First-principles data

| crystal | space group | theory | result |
|---|---|---|---|
| perovskite SmScO₃ | - | r²SCAN | wavenumber of the most intense infrared band 339 1/cm; integrated intensity of the strongest infrared absorption band 745 km/mol; combined IR intensity of all vibrational modes 5259 km/mol; highest polar LO phonon frequency 676 1/cm |
| SrVAlS₄ | P4/nbm, no. 125 | r2SCAN+D3(BJ)-ATM | electron band mass 1.61 m_0 |